First-principles data

1. Ru₂Ta₄N₃ in C2/m, No. 12: DFT (PBEsol) conventional cell volume (18 atoms) 224.8 Å³
2. CuTl₂KO₂ in Pnnm, No. 58: r²SCAN+rVV10 cell volume (Z = 2) 262.7 Å³
3. SnFe₄Si₃ in R3, No. 146: PET-OMat-S (machine-learned potential) unit cell volume (hexagonal axes) 297.5 Å³, number of formula units Z 3
4. Zn2HfO4 in Imma: HISS volume of the conventional unit cell (Z = 4) 326.7 Å³
5. ZrHfAsP in P6₃mc, No. 186: PET-OMat-S (machine-learned potential) volume of the unit cell (8 atoms) 153.7 Å³
6. CdZnGeSiO₆ in R3, No. 146: DFT (LDA) unit cell volume (hexagonal axes) 296.4 Å³, number of formula units Z 3
7. NpAg₂BaBr₈ in P-1, No. 2: r²SCAN+rVV10 conventional cell volume (Z = 1) 389.4 Å³
8. KAg4GaSe4 in P-42m: DFT (r2SCAN) unit cell volume (10 atoms) 298.0 Å³
9. Ga₂Pd₂CaSr in P-3m1, No. 164: r²SCAN+SOC unit cell volume 135.7 Å³, number of atoms in the cell 6, volume per atom 22.61 Å³
10. OsHo₂Ge₂ in C2/m, No. 12: DFT (r2SCAN) unit cell volume 404.8 Å³, number of atoms in the cell 20
11. LiCuGe in I41/amd: DFT (r2SCAN) volume of the conventional unit cell (48 atoms) 680.2 Å³
12. magnesium tin nitride in I-42d, No. 122: DFT (r2SCAN) unit cell volume (Z = 4) 223.0 Å³